* Pd4PtSn10 [R-3m], 119Sn Mössbauer spectrum: r2SCAN meta-GGA mean isomer shift against CaSnO3 or SnO2 2.17 mm/s
* Hf3Fe2Ni [P4/mmm]: DFT (PBEsol) elastic constant C33 260.2 GPa, elastic constant C44 60.46 GPa, Poisson's ratio (Hill average) 0.338, longitudinal speed of sound in a polycrystal 4.528 km/s, transverse speed of sound in a polycrystal 2.242 km/s, elastic Debye temperature 303.2 K